compound & symmetry & theory & magnetic moment [Bohr magnetons per atom] \\
\hline
CoIrPt$_2$ & R3m & DFT-r2SCAN & 0.00 \\
GaAl7P8 & F-43m & r²SCAN+rVV10 & 0.00 \\